Task: estimate the LAK result for rock-salt rubidium bromide.
Answer: volume of the conventional unit cell (Z = 4) 325.3 Å³

Task: estimate the PBEsol result for HfMoN in P3m1.
Answer: volume of the conventional unit cell 40.43 Å³ and number of atoms in the cell 3

Task: estimate the r²SCAN+D3(BJ) result for SrCd2As2O8 in R-3.
Answer: volume of the conventional unit cell (hexagonal axes, Z = 3) 490.5 Å³ and volume per atom 12.58 Å³

Q: What does r²SCAN+rVV10 give for H2BOF3·H2O in P2_1/c?
A: The volume of the conventional unit cell (40 atoms) is 326.4 Å³ and the volume per atom is 8.160 Å³.